Calculated properties

crystal, space group, system, method, remark, result
LiO3(010) surface, "Imm2, orthorhombic", 5.0-Å-thick slab, GGA-PBEsol, -, calculated band gap 0.00 eV
Mn3Ni4Al, "I4/mmm, tetragonal", -, r²SCAN, -, magnetisation 1.70 T; spin polarisation at Fermi level -19 %
ZnC6H2O4N2·2H2O, "P-1, triclinic", "H monovacancy (V_H), Wyckoff position 2i (0.2, 0.75, 0.64), chemical potentials set by the decomposition products", r2SCAN+rVV10 with HSE06 band edges, further charges may be stable, formation energy with Fermi level at valence band top (charge +1) 1.25 eV; formation energy with Fermi level at valence band top (charge 0) 2.08 eV; formation energy with Fermi level at valence band top (charge -1) 5.63 eV
Ac2O3, "P-3m1, trigonal", temperature: 300, "Boltzmann equation in PET-MAD, on a structure that the potential relaxed and DFT didn't", -, share of the lattice thermal conductivity that is tunnelling between modes at 300 K by the Boltzmann equation in a learned potential 2.51 %; share of the heat-carrying phonons' scattering that is by four-phonon collisions at 300 K by the Boltzmann equation in a learned potential 11.3 %; free path beyond which half of the heat is carried at 300 K by the Boltzmann equation in a learned potential 23.5 nm; lattice thermal conductivity along a at 300 K by the Boltzmann equation in a learned potential 6.62 W/(m K); lattice thermal conductivity along b at 300 K by the Boltzmann equation in a learned potential 6.62 W/(m K); lattice thermal conductivity along c at 300 K by the Boltzmann equation in a learned potential 4.75 W/(m K)
Zr2Ni (110)/RuP2 (010), -, -, r2SCAN+rVV10 with HSE06 band edges, this method failed a lab check: a barrier's change between two metals on one substrate, electron barrier -0.02 eV; hole barrier 1.07 eV
Ta2AlC (0001)/In4Sn3O12 (001) interface, -, -, r2SCAN+rVV10, -, shortest distance across 1.85 Å; interface dipole 0.35 eV
Na2Te (110)/GaAs (110) heterointerface, -, -, r2SCAN+rVV10 with HSE06 band edges, -, valence offset (film less substrate) -1.11 eV; conduction offset (film less substrate) 0.304 eV
Sr3Ca3CoCu2Al3, Cm, at 0.5 GPa, r²SCAN, -, lowest optical phonon at the zone centre (negative if imaginary) 72.00 cm⁻¹